r2SCAN gives Ce4Tc7Ge6 [Im-3m, No. 229] a cell volume V (Z = 2) of 604.2 Å³.
r2SCAN predicts that YCuSn [P63mc, No. 186] has a unit cell volume of 129.1 Å³, a number of atoms in the cell of 6 and a volume per atom of 21.51 Å³.
PBEsol predicts that MgTe (magnesium telluride) [P63mc, No. 186] has a unit cell volume of 267.2 Å³ and a number of formula units Z of 4.
GFN1-xTB (tight binding) predicts that W2Mo2Se7Te [Pm, No. 6] has a volume of the conventional unit cell (12 atoms) of 232.6 Å³.
r2SCAN+rVV10 predicts that NaHoGe2Te4 [R-3m, No. 166] has a volume of the conventional unit cell (hexagonal axes) of 701.0 Å³ and a number of atoms in the cell of 24.
non-SCC DFTB (tight binding) gives 24R-carborundum a conventional cell volume (hexagonal axes, 48 atoms) of 505.9 Å³.
rev-vdW-DF2 predicts that alpha-SnSe [Pnma] has a volume of the conventional unit cell (Z = 4) of 218.0 Å³.
PBEsol gives SrGa2P2 [P63/mmc] a cell volume V of 219.0 Å³, a number of formula units Z of 2 and a volume per atom of 21.90 Å³.
PET-OMat-S (machine-learned potential) gives VNi [Pm-3m, No. 221] a cell volume V (2 atoms) of 24.66 Å³.
HSE06 predicts that FrKLaAgCl6 [F-43m, No. 216] has a unit cell volume of 1339 Å³ and a number of atoms in the cell of 40.
r2SCAN gives Ta2NiOs [Fm-3m] a cell volume V of 244.0 Å³ and a number of atoms in the cell of 16.
r2SCAN predicts that Li4Pd2As [R-3m, No. 166] has a volume of the unit cell (hexagonal axes) of 287.7 Å³, a number of atoms in the cell of 21 and a volume per atom of 13.70 Å³.
r2SCAN predicts that CsCl-type LiAg has a volume of the conventional unit cell of 31.08 Å³ and a number of formula units Z of 1.
LDA predicts that Hf2CuCo3 [P63/mmc, No. 194] (remark: doubtful) has a conventional cell volume (12 atoms) of 153.9 Å³.
r2SCAN gives La5O4(TeO3)2I3 [C2/m] a cell volume V of 844.0 Å³, a number of atoms in the cell of 40 and a volume per atom of 21.10 Å³.
r2SCAN gives Zr4Mo3Tc5 [P-6m2, No. 187] a unit-cell volume of 209.9 Å³ and a number of formula units Z of 1.